{"formula": "RhCu2Zn6", "sg": "C2/m", "xc": "DFT-r2SCAN", "Bader partial charge averaged over Rh sites [e]": -0.66, "Bader partial charge averaged over Cu sites [e]": -0.10, "Bader partial charge averaged over Zn sites [e]": 0.14}
{"formula": "Ni-diopside (CaNiSi2O6)", "xc": "r2SCAN+U", "shear modulus [GPa]": 70, "Young's modulus [GPa]": 176}